Simulation summary

Crystal & Space group & System & Functional & Result \\
\hline
C$_{10}$H$_8$N$_6$ & P2$_1$ & P = 1 GPa & HSE06+D3 & longest distance from H to its first shell of neighbours 1.083 Å; change in volume -7.013 % \\
Mn-Pd-Pt compound Mn$_3$Pd$_2$Pt$_3$ & Cmmm & - & r2SCAN & resistivity times mean free path along worst axis 16.7 ×10⁻¹⁶ Ω m²; spin polarisation of current 33 % \\
silver aluminum selenide (AgAl$_2$Se$_4$) & I$\bar{4}$ & - & r2SCAN+rVV10 & site moments (Ag) 0.14 μB; site moments (Se) 0.10 μB \\
cadmium tetraphosphide (CdP$_4$) & P2$_1$/c & As incorporated on the P sublattice, Wyckoff position 4e (0.26, 0.21, 0.75), at the chemical potential limit most favorable to the defect & r2SCAN with HSE06 band edges & formation energy with Fermi level at valence band top (charge 0) 0.13 eV \\